InLiSe2(10-10) slab (No. 166), 9.0 Å film
functional: GGA-PBEsol
specific surface energy: 0.8 J/m²

PdSe(112) slab (No. 84)
functional: r²SCAN
specific surface energy: 0.8 J/m²

Zn7Ca2(0001) slab (No. 166)
functional: r²SCAN
specific surface energy: 0.9 J/m²

CoRuOsAu2Al4 (Cmcm), (010) surface, no spin
functional: r²SCAN
specific surface energy: 1.1 J/m²

V2MnAg2SrO8(001) slab (No. 15), outermost layer a half layer of SrO2, subsurface V, O, AgO, O, Mn, O, AgO, O, V, SrO2 and V
functional: r2SCAN+U
specific surface energy: 0.7 J/m²

beta-VO5S(101) slab, outermost layer O, subsurface V
functional: r2SCAN+U
specific surface energy: 0.4 J/m²

Al2Co4MnHf(111) slab (No. 123)
functional: r²SCAN
specific surface energy: 2.4 J/m²

AlZnSbTe(11-22) slab (No. 156)
functional: r2SCAN+rVV10
specific surface energy: 0.7 J/m²